First-principles data

With r2SCAN meta-GGA, we obtain for the As_Te-In_Cd complex in sphalerite-type CdTe a lowest obtained energy ΔE_min at 5.44 Å defect spacing and charge 0, measured from the closest-pair configuration of 0.33 eV.

Calculations on B on Al's site next to Mg on Al's site in wurtzite AlN in P63mc with r2SCAN meta-GGA yield a lowest obtained energy ΔE_min at 4.37 Å defect spacing and charge -1, measured from the closest-pair configuration of 0.12 eV.